DFT results

- LaY$_{5}$Sc$_{2}$O$_{12}$ (lanthanum yttrium scandium oxide) (P1): DFT (PBEsol) static ε$_{r}$ 14.6
- Cs$_{3}$Lu$_{2}$Cl$_{9}$ (cesium lutetium chloride) (R$\bar{3}$c): r2SCAN and r2SCAN+rVV10 static ε$_{r}$ 6.2
- EuB$_{3}$O$_{6}$ (C2/c): PBEsol+U static ε$_{r}$ 9.8
- SrAg$_{2}$SiSeS$_{3}$ (P1): DFT (r2SCAN) static ε$_{r}$ 13.0